{"formula": "NTi6", "sg": "P-31m, No. 162", "xc": "r²SCAN+rVV10", "volume of the conventional unit cell [Å³]": 106.9, "number of formula units Z": 1, "volume per atom [Å³]": 15.27}
{"formula": "ThTeSe", "sg": "Pnma", "xc": "r²SCAN+rVV10", "conventional cell volume (12 atoms) [Å³]": 336.4, "volume per atom [Å³]": 28.03}
{"formula": "LiCoO2", "sg": "Pnma", "xc": "r2SCAN", "conventional cell volume (Z = 4) [Å³]": 122.2, "volume per atom [Å³]": 7.640}
{"formula": "CuOSc3", "sg": "P4/mbm, No. 127", "xc": "PBEsol", "unit cell volume [Å³]": 157.1, "number of atoms in the cell": 10}